Computed values

Calculations on MnRhTe (F-43m) with r2SCAN meta-GGA yield a cell volume V (12 atoms) of 231.2 Å³.
With r2SCAN+rVV10, we obtain for K2S (potassium sulfide) (P-62m) a cell volume V (Z = 3) of 267.4 Å³.
Calculations on AlGa2In3Sb6 (C2) with r2SCAN+D3(BJ) yield a cell volume V (Z = 2) of 756.4 Å³ and a volume per atom of 31.52 Å³.
Calculations on Pt2CaGeSi (P4/nmm) with MACE-MPA-0 (machine-learned potential) yield a cell volume V of 184.8 Å³, a number of atoms in the cell of 10 and a volume per atom of 18.48 Å³.